First-principles data

In8P3Sb5 in C222, no. 21 was studied in SevenNet-l3i5 (machine-learned potential) (remark: without LO-TO splitting), where its top optical phonon equals 183 cm-1.
Within PBEsol, Li2RhGa in F-43m, no. 216 ((001) in-plane biaxial strain of +2.4%, no out-of-plane cell relaxation) (remark: without LO-TO splitting) is found to have a top optical phonon of 419 cm-1.
Within SevenNet-l3i5 (machine-learned potential), LaAuAs in P63/mmc, no. 194 (remark: doubtful: it relaxed to a cell whose proportions differ from the given one's by over 8%; without LO-TO splitting) is found to have a top optical phonon of 139 cm-1.
Within PET-OMat-S (machine-learned potential), BaPt2B2 in I4/mmm, no. 139 (remark: without LO-TO splitting) is found to have a top optical phonon of 751 cm-1.